Simulation summary

* orthorhombic Cs3KH3Br (Pmmm): r2SCAN cell volume (Z = 1) 291.1 Å³, volume per atom 36.39 Å³
* hexagonal Ba3Ru2TaO9 (P63/mmc): r2SCAN volume of the unit cell (30 atoms) 406.2 Å³, volume per atom 13.54 Å³